First-principles data

rock-salt YS [Fm-3m] by PBEsol -> unit-cell volume (Z = 4) 162.2 Å³, volume per atom 20.27 Å³
orthorhombic tin oxide SnO$_{2}$ [Ama2, no. 40] by SOGGA -> unit-cell volume 531.0 Å³, number of formula units Z 8
rhombohedral rubidium ruthenium fluoride RbRuF$_{6}$ [R$\bar{3}$m, no. 166] by HSE06 -> unit-cell volume (hexagonal axes) 416.9 Å³, number of atoms in the cell 24
tetragonal molybdenum silver silicide MoAgSi$_{2}$ [P4/nmm, no. 129] by r2SCAN -> unit-cell volume 693.6 Å³, number of atoms in the cell 48
monoclinic calcium cadmium bromide CaCdBr$_{4}$ [C2/m, no. 12] by r2SCAN+rVV10 -> unit-cell volume 364.8 Å³, number of atoms in the cell 12, volume per atom 30.40 Å³
tetragonal RbAgPo [P4/nmm, no. 129] by LDA -> unit-cell volume (6 atoms) 194.6 Å³, volume per atom 32.43 Å³
hexagonal CaHCl [P6$_{3}$/mmc, no. 194] by PBE -> unit-cell volume (Z = 2) 104.7 Å³
tetragonal zirconium tin oxide Zr$_{2}$SnO$_{6}$ [P4$_{2}$/mnm, no. 136] by HSE06 -> unit-cell volume (18 atoms) 225.7 Å³